We ran r2SCAN+U on Mo2P2O7 (space group C2/m) and found that its cell volume V (22 atoms) is 300.7 Å³.
We ran MACE-MPA-0 (machine-learned potential) on tetragonal Ti<sub>4</sub>RhPd (space group P4/mmm, #123) and found that its cell volume V is 94.43 Å³, its number of atoms in the cell is 6 and its volume per atom is 15.74 Å³.
When cubic GeTe (space group Fm-3m) is calculated with PBEsol, the cell volume V is 205.9 Å³, the number of formula units Z is 4 and the volume per atom is 25.73 Å³.
We ran PET-OMAD-S (machine-learned potential) on orthorhombic LiCuBr<sub>2</sub> (space group Pmn2<sub>1</sub>, #31) and found that its cell volume V is 184.1 Å³ and its number of formula units Z is 2.
When tetragonal ZrHfMoN<sub>3</sub> (space group I4mm, #107) is calculated with PBEsol, the cell volume V is 132.8 Å³ and the number of atoms in the cell is 12.
When tetragonal barium titanate (space group I4/m, #87) is calculated with PBEsol, the cell volume V (40 atoms) is 601.8 Å³.
We ran r²SCAN on cubic NbRhGe (space group F-43m, #216) and found that its cell volume V is 209.6 Å³ and its number of atoms in the cell is 12.
We ran PET-MAD-S 1.6+D3(BJ) (machine-learned potential) on TeAsI (space group P3m1) and found that its cell volume V (3 atoms) is 96.05 Å³ and its volume per atom is 32.02 Å³.
We ran HSE06 on orthorhombic MgCd<sub>2</sub>Hg<sub>2</sub>Se<sub>5</sub> (space group Imm2, #44) and found that its cell volume V is 573.0 Å³ and its number of formula units Z is 2.
When tetragonal AgAlGe<sub>2</sub>As<sub>4</sub> (space group I-4, #82) is calculated with r²SCAN, the cell volume V is 375.8 Å³ and the number of formula units Z is 2.
We ran r2SCAN+rVV10 on Sn3Ta2SSe9 (space group P3m1) and found that its cell volume V (15 atoms) is 365.3 Å³.
When TiTaCo5Pt (space group Pmm2) is calculated with r²SCAN, the cell volume V is 96.45 Å³, the number of atoms in the cell is 8 and the volume per atom is 12.06 Å³.
We ran PET-OMat-S (machine-learned potential) on monoclinic Ta<sub>3</sub>Nb<sub>3</sub>PN<sub>5</sub> (space group C2, #5) and found that its cell volume V is 285.8 Å³ and its number of formula units Z is 2.
We ran PBEsol on triclinic AlIn<sub>3</sub>P<sub>2</sub>AsSb (space group P1, #1) and found that its cell volume V (8 atoms) is 213.6 Å³.
We ran PET-OMat-S (machine-learned potential) on hexagonal Ni<sub>7</sub>Al<sub>2</sub>Sn<sub>2</sub> (space group P-6m2, #187) and found that its cell volume V is 148.8 Å³, its number of formula units Z is 1 and its volume per atom is 13.53 Å³.
When VW2GeSi5 (space group I4mm) is calculated with PET-OMat-S (machine-learned potential), the cell volume V is 246.8 Å³ and the number of atoms in the cell is 18.
When orthorhombic GeTiO<sub>4</sub> (space group Pmn2<sub>1</sub>, #31) is calculated with rigid-ion Morse (force field), the cell volume V is 119.1 Å³, the number of atoms in the cell is 12 and the volume per atom is 9.923 Å³.
When tetragonal Ir<sub>3</sub>In<sub>2</sub>Al (space group P4/mmm, #123) is calculated with HSE06, the cell volume V is 93.24 Å³ and the number of atoms in the cell is 6.
When hexagonal YGa<sub>2</sub> (space group P6/mmm, #191) is calculated with r2SCAN+rVV10, the cell volume V is 61.74 Å³ and the number of atoms in the cell is 3.
When trigonal In<sub>5</sub>Ga<sub>3</sub>Se<sub>8</sub> (space group P3m1, #156) is calculated with r2SCAN+D3(BJ), the cell volume V is 441.4 Å³ and the number of formula units Z is 1.
We ran r²SCAN on Zr2TiNbSb2 (space group Immm) and found that its cell volume V is 249.6 Å³ and its number of formula units Z is 2.
When triclinic C<sub>16</sub>H<sub>16</sub>N<sub>2</sub>Te<sub>4</sub> (space group P-1, #2) is calculated with rVV10, the cell volume V (Z = 1) is 466.6 Å³.
We ran PBEsol on monoclinic Zr<sub>4</sub>Ta<sub>2</sub>SiC<sub>4</sub> (space group C2/m, #12) and found that its cell volume V is 313.7 Å³, its number of formula units Z is 2 and its volume per atom is 14.26 Å³.
When orthorhombic Fe<sub>2</sub>CoNi<sub>5</sub> (space group Pbam, #55) is calculated with r²SCAN, the cell volume V is 173.8 Å³, the number of formula units Z is 2 and the volume per atom is 10.86 Å³.
We ran r2SCAN+rVV10 on Ba12PdPt5 (space group C2/m) and found that its cell volume V is 1603 Å³ and its number of formula units Z is 2.
When CP2 (space group Pa-3) is calculated with MACE-MPA-0 (machine-learned potential), the cell volume V (Z = 4) is 146.0 Å³ and the volume per atom is 12.17 Å³.
We ran r²SCAN on tetragonal yttrium niobate (space group I4<sub>1</sub>/a, #88) and found that its cell volume V (Z = 4) is 296.6 Å³.
We ran r²SCAN on tetragonal Zr<sub>3</sub>SnO<sub>8</sub> (space group I-42m, #121) and found that its cell volume V (Z = 2) is 273.6 Å³.
When tetragonal LaBC (space group I4mm, #107) is calculated with optB88-vdW, the cell volume V is 113.2 Å³ and the number of atoms in the cell is 6.
When rhombohedral titanium aluminide (space group R-3m, #166) is calculated with PBEsol, the cell volume V (hexagonal axes, 6 atoms) is 97.83 Å³.
We ran PBEsol on monoclinic B<sub>2</sub>Al<sub>2</sub>P<sub>3</sub>Sb (space group Cm, #8) and found that its cell volume V is 277.8 Å³ and its number of atoms in the cell is 16.
We ran r²SCAN on Ga2AsSb (space group Pmn21) and found that its cell volume V (8 atoms) is 205.3 Å³.